S3Sb4Se3 in Pmc2_1, S self-interstitial (S(i)); HSE06; (2+/0) transition level above the valence band: 0.40 eV; (2+/0) transition level below the conduction band: 1.09 eV; (0/2-) transition level above the valence band: 1.25 eV; (0/2-) transition level below the conduction band: 0.24 eV
m-zirconia, N-Nb pair (N(O)–Nb(Zr)); r2SCAN (remark: N_O–Nb_Zr(+5) may not be converged); (5+/3+) transition level above the valence band: 0.54 eV
wurtzite-stannite copper zinc germanium sulfide in Pmn2_1, S-site F (F(S)), site 2a at 0 0.34 0.87; HSE06; (+/-) transition level above the valence band: 0.91 eV; (+/-) transition level below the conduction band: 0.86 eV
BiO6SbSn in P-31c, vacant O site (Va(O)); r2SCAN with HSE06 band edges (remark: further charges may be stable); (2+/0) transition level above the valence band: 1.55 eV; (2+/0) transition level below the conduction band: 1.89 eV; (0/2-) transition level above the valence band: 3.03 eV; (0/2-) transition level below the conduction band: 0.42 eV
ZnGa4As4S in R3m, As vacancy, site 3a at 0 0 0.95; r2SCAN with HSE06 band edges (remark: further charges may be stable); (3+/+) transition level above the valence band: 0.08 eV; (3+/+) transition level below the conduction band: 1.35 eV; (+/-) transition level above the valence band: 0.67 eV; (+/-) transition level below the conduction band: 0.75 eV
IrPSb in P2_1/c, P-site S (S(P)); r2SCAN with HSE06 band edges (remark: further charges may be stable); (+/-) transition level above the valence band: 1.03 eV; (+/-) transition level below the conduction band: 0.43 eV
α-Al2O3 in R-3c, F on O's site next to a vacancy of Al; HSE06 (remark: the host may rearrange around F_O–v_Al(+2); the host may rearrange around F_O–v_Al(+1)); (2+/+) double donor level above the valence band: 0.71 eV; (2+/+) double donor level below the conduction band: 7.39 eV
CdTe3Zn2 in Cc, Zn-site Li (Li(Zn)), site 4a at 0.0 0.25 0.5; HSE06; (0/-) acceptor level above the valence band: 0.06 eV; (0/-) acceptor level below the conduction band: 1.96 eV
cinnabar mercury telluride, Te-site I (I(Te)); HSE06; (+/0) donor level above the valence band: 0.95 eV; (+/0) donor level below the conduction band: 0.00 eV
a-Zn0.2Sn0.2O0.6, O-site H (H(O)), mean over sites; r2SCAN (remark: the same calculation in HSE06 failed its lab check; a learned potential made the glass); (+/-) transition level above the valence band: 1.81 eV
CdZn3Se4 in P-43m, N on Se's site; HSE06; (0/-) acceptor level above the valence band: 0.11 eV; (0/-) acceptor level below the conduction band: 1.99 eV
yttrium fluoride in P6_3/m, F-site O (O(F)); DD-RSH-CAM (remark: further charges may be stable); (0/-) acceptor level above the valence band: 7.34 eV; (0/-) acceptor level below the conduction band: 6.94 eV
magnesium metaphosphate in C2/c, O-site S (S(O)), site 8f at 0.08 0.11 0.15; DD-RSH-CAM; (+/0) donor level above the valence band: 2.45 eV; (+/0) donor level below the conduction band: 8.24 eV
CuAu-I ordered InGaAs2 in P-4m2, As vacancy; DD-RSH-CAM; (+/0) donor level above the valence band: 0.80 eV; (+/0) donor level below the conduction band: 0.00 eV
MgCdSi2As4 in I-4, interstitial H; r2SCAN with HSE06 band edges; (+/-) transition level above the valence band: 1.00 eV; (+/-) transition level below the conduction band: 0.88 eV
scheelite lutetium niobate, O-site N (N(O)); HSE06 (remark: further charges may be stable); (3+/2+) triple donor level above the valence band: 1.02 eV; (3+/2+) triple donor level below the conduction band: 4.33 eV; (2+/-) transition level above the valence band: 1.98 eV; (2+/-) transition level below the conduction band: 3.37 eV
GeO6SrTe in P312, interstitial H (H(i)); r2SCAN with HSE06 band edges; (+/-) transition level above the valence band: 4.11 eV; (+/-) transition level below the conduction band: 1.02 eV
CaCo2O4 in Pnma, interstitial Co; r2SCAN with HSE06 band edges; (+/0) donor level above the valence band: 2.11 eV; (+/0) donor level below the conduction band: 1.44 eV
C6H7BrO3 in P2_12_12_1, O-site Cl (Cl(O)); HSE06; (+/0) donor level above the valence band: 1.26 eV; (+/0) donor level below the conduction band: 4.11 eV; (0/-) acceptor level above the valence band: 2.37 eV; (0/-) acceptor level below the conduction band: 3.00 eV
N4Sr3W in Pmn2_1, Sr self-interstitial (Sr(i)); HSE06 (remark: further charges may be stable); (2+/+) double donor level above the valence band: 2.34 eV; (2+/+) double donor level below the conduction band: 0.79 eV; (+/0) donor level above the valence band: 2.37 eV; (+/0) donor level below the conduction band: 0.76 eV
AsB2P in P-4m2, vacant As site (Va(As)); DD-RSH-CAM (remark: further charges may be stable); (+/0) donor level above the valence band: 0.98 eV; (+/0) donor level below the conduction band: 0.81 eV
As2LaO2YZn2 in P4mm, vacant O site (Va(O)); r2SCAN with HSE06 band edges (remark: further charges may be stable); (2+/+) double donor level above the valence band: 0.46 eV; (2+/+) double donor level below the conduction band: 1.11 eV
Ag2AlBS4 in I-4, Si on Al's site; r2SCAN with HSE06 band edges (remark: further charges may be stable); (+/-) transition level above the valence band: 2.31 eV; (+/-) transition level below the conduction band: 0.92 eV
CaSnO3 in R-3, Pm on Ca's site; HSE06 (remark: further charges may be stable; 4f levels left out); (+/0) donor level above the valence band: 4.74 eV; (+/0) donor level below the conduction band: 0.05 eV
CdO2Zn in Pna2_1, Cd antisite on the Zn site (Cd(Zn)); DD-RSH-CAM (remark: further charges may be stable); (2+/0) transition level above the valence band: 0.06 eV; (2+/0) transition level below the conduction band: 2.40 eV
cadmium sulfide in P6_3mc, S-site N (N(S)), site 2b at 1/3 2/3 0.44; HSE06; (3+/2+) triple donor level above the valence band: 0.19 eV; (3+/2+) triple donor level below the conduction band: 2.00 eV; (0/-) acceptor level above the valence band: 0.63 eV; (0/-) acceptor level below the conduction band: 1.55 eV
AlInP2 in P-4m2, vacant P site (Va(P)); r2SCAN with HSE06 band edges; (-/2-) double acceptor level above the valence band: 2.15 eV; (-/2-) double acceptor level below the conduction band: 0.12 eV
novgorodovaite (Ca2(C2O4)Cl2·2H2O), vacant C site (Va(C)); r2SCAN with HSE06 band edges (remark: further charges may be stable); (+/0) donor level above the valence band: 1.43 eV; (+/0) donor level below the conduction band: 3.83 eV
CdInSbTe in R3m, vacant In site (Va(In)); r2SCAN+rVV10 with HSE06 band edges; (2-/3-) triple acceptor level above the valence band: 0.65 eV; (2-/3-) triple acceptor level below the conduction band: 0.16 eV
zinc-blende indium phosphide, Se-H pair (Se(P)–H(i)); HSE06; (2+/0) transition level above the valence band: 0.82 eV; (2+/0) transition level below the conduction band: 0.53 eV
Ag4K2S3 in C2/m, S-site Cl (Cl(S)), site 4i at 0.35 0 0.46; DD-RSH-CAM; (+/0) donor level above the valence band: 1.26 eV; (+/0) donor level below the conduction band: 0.02 eV
As2IrRhTi2 in Pm, As-site N (N(As)), site 1b at 0.12 0.5 0.88; DD-RSH-CAM; (3-/4-) transition level above the valence band: 1.23 eV; (3-/4-) transition level below the conduction band: 0.33 eV